Simulation summary

r²SCAN run on Hf2MnIr (Amm2), (001) surface finished: surface energy = 1.66 J/m2
r²SCAN run on ZnBeGe2N4 (I-4), (100) surface finished: surface energy = 2.51 J/m2